Simulation summary

With DFT-r2SCAN, we obtain for NbTi₃C (C2/m, monoclinic) a Fermi-level DOS projected onto Ti 3d orbitals (per eV per Ti atom) of 0.90, a Fermi-level DOS projected onto Nb 4d orbitals (per eV per Nb atom) of 0.86 and a Fermi-level DOS projected onto C 2p orbitals (per eV per C atom) of 0.072.
With DFT (LDA), we obtain for Li₃AsS₃Te (R3m, rhombohedral) (remark: doubtful: it includes the strain energy of another functional's geometry) an E_f of -0.7 eV atom⁻¹.
Calculations on CuAsOSe (P2₁, monoclinic) with DFT-r2SCAN yield an average net Bader charge per Cu atom of 0.37 e, an average net Bader charge per As atom of 1.41 e, an average net Bader charge per O atom of -1.21 e and an average net Bader charge per Se atom of -0.57 e.
Calculations on NbFeRu2 (P4/mmm) with DFT-r2SCAN yield a B_0 of 233 GPa.